Calculated properties

We ran PBE on Hf3AlN [Cmcm, #63] and found that its cell volume (20 atoms) is 335.5 Å³.
We ran r2SCAN on Sc2Pt2Zn3 [C2/m, #12] and found that its cell volume (14 atoms) is 236.2 Å³.
When KLaHfZrO6 [Cm, #8] is calculated with vdW-DF2, the cell volume is 399.0 Å³, the number of formula units Z is 2 and the volume per atom is 19.95 Å³.
We ran r2SCAN on YBO2Se [Cmc21, #36] and found that its cell volume (20 atoms) is 388.1 Å³.